Simulation summary

Formula & Space group & System & Theory & Seebeck coefficient at 900 K (doping 1e+18 per cm³) [μV/K] & Seebeck coefficient at 900 K (doping 1e+19 per cm³) [μV/K] & Seebeck coefficient at 900 K (doping 1e+20 per cm³) [μV/K] & Seebeck coefficient at 900 K (doping 1e+21 per cm³) [μV/K] \\
\hline
kesterite-type Cu$_{2}$ZnSnS$_{4}$ & - & positive charge carriers (holes) & HSE06 + spin-orbit coupling & 736 & 540 & 343 & 160 \\
HoAl3(BO3)4 & R32 & electrons & HSE06 & -772 & -573 & -375 & -174 \\